formula; symmetry; functional; remark; formation energy referenced to the P6/mmm phases of MnB2 and WB2 [meV per atom]
orthorhombic B8MnW3; Fmmm; r²SCAN+rVV10; "not the ground state; doubtful: the cell and its end members may not have kept one structure"; -39.72